Task: estimate the PBEsol result for Ga3AlP4 (R3m).
Answer: calculated density 3.703 g cm⁻³, mean NN distance 2.356 angstrom, unit cell dimension a 3.851 angstrom, c lattice constant 37.72 angstrom and mean bond length between the P site and its 4 nearest neighbours 2.358 angstrom

Task: estimate the r2SCAN result for DyCoSi3 (I4mm).
Answer: calculated density 6.60 g cm⁻³, energy above the convex hull of competing phases -4 meV atom⁻¹ and DOS(EF) 0.29 per eV per atom